First-principles data

Within r²SCAN, Ca₂InTaO₆ [P2₁/c] is found to have a lattice vibrational entropy at 50 K of 11 J/(mol K), a lattice vibrational entropy at 100 K of 49 J/(mol K), a lattice vibrational entropy at 200 K of 135 J/(mol K), a lattice vibrational entropy at 298 K of 207 J/(mol K), a lattice vibrational entropy at 600 K of 360 J/(mol K) and a lattice vibrational entropy at 1000 K of 482 J/(mol K).
Within r²SCAN, MgSO4·H2O [C2/c] is found to have a lattice vibrational entropy at 50 K of 6.3 J/(mol K), a lattice vibrational entropy at 100 K of 27.9 J/(mol K), a lattice vibrational entropy at 200 K of 76.5 J/(mol K), a lattice vibrational entropy at 298 K of 119.7 J/(mol K), a lattice vibrational entropy at 600 K of 224.1 J/(mol K) and a lattice vibrational entropy at 1000 K of 318.6 J/(mol K). When MgSO4·H2O (C2/c) is measured, the standard entropy is 126.3 J/(mol K) for MgSO4(H2O)1 (298 K).
Within r²SCAN, ZnSn(BO₃)₂ [R3̄] is found to have a lattice vibrational entropy at 50 K of 6 J/(mol K), a lattice vibrational entropy at 100 K of 30 J/(mol K), a lattice vibrational entropy at 200 K of 89 J/(mol K), a lattice vibrational entropy at 298 K of 144 J/(mol K), a lattice vibrational entropy at 600 K of 273 J/(mol K) and a lattice vibrational entropy at 1000 K of 387 J/(mol K).
Within r2SCAN+rVV10, Na₃YBr₆ [P2₁/c] is found to have a lattice vibrational entropy at 50 K of 89 J/(mol K), a lattice vibrational entropy at 100 K of 205 J/(mol K), a lattice vibrational entropy at 200 K of 357 J/(mol K), a lattice vibrational entropy at 298 K of 453 J/(mol K), a lattice vibrational entropy at 600 K of 624 J/(mol K) and a lattice vibrational entropy at 1000 K of 751 J/(mol K).
Sr2YPtO6 [P21/c] was studied in r²SCAN, where its lattice vibrational entropy at 50 K equals 19 J/(mol K), its lattice vibrational entropy at 100 K equals 67 J/(mol K), its lattice vibrational entropy at 200 K equals 162 J/(mol K), its lattice vibrational entropy at 298 K equals 237 J/(mol K), its lattice vibrational entropy at 600 K equals 393 J/(mol K) and its lattice vibrational entropy at 1000 K equals 516 J/(mol K).
KSmP₄O₁₂ [C2/c] was studied in r²SCAN, where its lattice vibrational entropy at 50 K equals 31 J/(mol K), its lattice vibrational entropy at 100 K equals 92 J/(mol K), its lattice vibrational entropy at 200 K equals 214 J/(mol K), its lattice vibrational entropy at 298 K equals 317 J/(mol K), its lattice vibrational entropy at 600 K equals 554 J/(mol K) and its lattice vibrational entropy at 1000 K equals 761 J/(mol K).
Ba₂Zn₂ClF₇ [P2₁/m] was studied in r²SCAN, where its lattice vibrational entropy at 50 K equals 38 J/(mol K), its lattice vibrational entropy at 100 K equals 119 J/(mol K), its lattice vibrational entropy at 200 K equals 262 J/(mol K), its lattice vibrational entropy at 298 K equals 364 J/(mol K), its lattice vibrational entropy at 600 K equals 562 J/(mol K) and its lattice vibrational entropy at 1000 K equals 713 J/(mol K).
Within r²SCAN, Ba₃Rh(CN)₃ [P6₃/m] is found to have a lattice vibrational entropy at 50 K of 43 J/(mol K), a lattice vibrational entropy at 100 K of 108 J/(mol K), a lattice vibrational entropy at 200 K of 208 J/(mol K), a lattice vibrational entropy at 298 K of 280 J/(mol K), a lattice vibrational entropy at 600 K of 426 J/(mol K) and a lattice vibrational entropy at 1000 K of 543 J/(mol K).